With DFT (r2SCAN), we obtain for SrV2O6 (Fm-3m) a volume of the conventional unit cell of 418.4 Å³ and a number of formula units Z of 4. Calculations on Ga3B3N5As (Cm) with DFT (PBE) yield a volume of the conventional unit cell of 278.9 Å³ and a number of atoms in the cell of 24. Calculations on Al9Tl3N2 (P-3m1) with hybrid DFT (HSE06) yield a volume of the conventional unit cell (Z = 1) of 257.6 Å³. Calculations on CaPtH4 (Immm, No. 71) with DFT (PBEsol) yield a volume of the conventional unit cell of 124.7 Å³ and a number of formula units Z of 2. With optB88-vdW, we obtain for Si2CGe (Pmm2, No. 25) a volume of the conventional unit cell (4 atoms) of 63.91 Å³. Calculations on CuAlPt2F12 (P-1, No. 2) with DFT (r2SCAN) yield a volume of the conventional unit cell (Z = 1) of 195.8 Å³ and a volume per atom of 12.24 Å³. Calculations on In2Si2O7 (C2/m, No. 12) with DFT (PBE) yield a volume of the conventional unit cell of 272.8 Å³ and a number of atoms in the cell of 22. With DFT (r2SCAN), we obtain for CuAuSn8 (C222) a volume of the conventional unit cell of 494.8 Å³ and a number of atoms in the cell of 20. Calculations on Ba2LaTaO6 (Fm-3m, No. 225) with DFT (PBEsol) yield a volume of the conventional unit cell (Z = 4) of 646.5 Å³. With DFT (PBEsol), we obtain for Pt (Fm-3m) a volume of the conventional unit cell (4 atoms) of 59.90 Å³ and a volume per atom of 14.97 Å³. Calculations on two-layer pseudowollastonite (CaSiO3) (C2/c, No. 15) with DFT (r2SCAN) yield a volume of the conventional unit cell of 790.8 Å³ and a number of atoms in the cell of 60. With GFN1-xTB (tight binding), we obtain for WNb3S7Se (P3m1) a volume of the conventional unit cell (Z = 1) of 199.3 Å³. With HSE12, we obtain for RuCuAl (P-3m1, No. 164) a volume of the conventional unit cell of 76.89 Å³, a number of formula units Z of 2 and a volume per atom of 12.81 Å³. Calculations on Al2PAs (Cm, No. 8) with DFT (PBEsol) yield a volume of the conventional unit cell of 345.9 Å³ and a number of formula units Z of 4. Calculations on ZrSi2C3 (Imm2) with SevenNet-0 (machine-learned potential) yield a volume of the conventional unit cell (12 atoms) of 146.0 Å³. With r2SCAN+rVV10, we obtain for NiGa2 (I4/mmm, No. 139) a volume of the conventional unit cell (12 atoms) of 175.9 Å³. Calculations on Hg2ZnSe3 (P3m1, No. 156) with DFT (PBEsol) yield a volume of the conventional unit cell (Z = 2) of 320.9 Å³ and a volume per atom of 26.74 Å³. Calculations on Nb2Ru2CN (Imma, No. 74) with DFT (r2SCAN) yield a volume of the conventional unit cell of 290.7 Å³, a number of formula units Z of 4 and a volume per atom of 12.11 Å³. With SG4, we obtain for Mo2BGa (P63/mmc, No. 194) a volume of the conventional unit cell of 106.6 Å³ and a number of formula units Z of 2. With DFT (r2SCAN), we obtain for Rb2LiAuH4 (Fddd, No. 70) a volume of the conventional unit cell (Z = 8) of 1239 Å³ and a volume per atom of 19.36 Å³. Calculations on Sr4BiSbBr2 (P21/m) with MACE-MPA-0 (machine-learned potential) yield a volume of the conventional unit cell of 618.7 Å³ and a number of formula units Z of 2. With r2SCAN+U, we obtain for Cu2FeTi3(PO4)6 (P1) a volume of the conventional unit cell of 444.6 Å³ and a number of atoms in the cell of 36. With r2SCAN+D3(BJ)+SOC, we obtain for Bi2OS2 (P4/nmm, No. 129) a volume of the conventional unit cell of 216.8 Å³ and a number of atoms in the cell of 10. Calculations on TiV2Mn3 (P4/mmm, No. 123) with SevenNet-0 (machine-learned potential) yield a volume of the conventional unit cell of 73.40 Å³, a number of formula units Z of 1 and a volume per atom of 12.23 Å³. Calculations on D0a NbPt3 with DFT (r2SCAN) yield a volume of the conventional unit cell (8 atoms) of 125.1 Å³. Calculations on In3Ga2AlSb6 (P-4m2, No. 115) with DFT (PBEsol) yield a volume of the conventional unit cell (12 atoms) of 380.1 Å³ and a volume per atom of 31.68 Å³. With r2SCAN+U, we obtain for Sr10Mg4FeMo5O30 (P-1) a volume of the conventional unit cell (100 atoms) of 1234 Å³ and a volume per atom of 12.34 Å³. Calculations on Hf3Te2O12 (Ia-3d, No. 230) with DFT (r2SCAN) yield a volume of the conventional unit cell (136 atoms) of 1571 Å³ and a volume per atom of 11.55 Å³. Calculations on Ni3Fe (C2/m, No. 12) with DFT (PBE) yield a volume of the conventional unit cell (Z = 2) of 88.45 Å³. Calculations on Y2CrN (C2/m, No. 12) with PET-OMat-S (machine-learned potential) yield a volume of the conventional unit cell (8 atoms) of 160.5 Å³. With optPBE-vdW, we obtain for TaNbAsSb (Imm2, No. 44) a volume of the conventional unit cell of 159.0 Å³ and a number of atoms in the cell of 8. With DFT (r2SCAN), we obtain for Ti3RuPd4 (P4/mmm, No. 123) a volume of the conventional unit cell (Z = 1) of 120.2 Å³.